Calculated properties

r²SCAN predicts that Ag2 Br4 Zn1 in #39 (remark: doubtful: it includes the strain energy of another functional's geometry) has a formation enthalpy of -0.76 eV/atom.

HSE06 gives CdMoN2 in P63/mmc a frequency of the lowest Γ-point optical mode (negative values denote imaginary frequencies) of 56.05 1/cm.